Calculated properties

crystal & symmetry & method & result \\
\hline
HfWO$_5$ & No. 15 & DFT (PBE) & volume of the unit cell 499.0 Å³; number of formula units Z 4 \\
Ce$_2$ThO$_6$ & No. 164 & r2SCAN meta-GGA & volume of the unit cell (Z = 1) 124.5 Å³ \\
TiSiC2 & R3m & DFT (PBEsol) & volume of the unit cell (hexagonal axes) 139.1 Å³; number of atoms in the cell 12 \\
CsKOsO$_4$ & No. 82 & SCAN+rVV10 & volume of the unit cell (Z = 2) 347.3 Å³ \\
CuInTe2 & I-42d & DFT-LDA & volume of the unit cell (16 atoms) 458.3 Å³ \\
CoGaSe$_3$ & No. 62 & r2SCAN meta-GGA & volume of the unit cell (20 atoms) 448.6 Å³ \\
chalcopyrite LiInTe2 & I-42d & HSE06 hybrid DFT & volume of the unit cell (Z = 4) 530.1 Å³; volume per atom 33.13 Å³ \\
NbAl3 & Pm-3m & DFT (PBEsol) & volume of the unit cell (Z = 1) 62.36 Å³; volume per atom 15.59 Å³ \\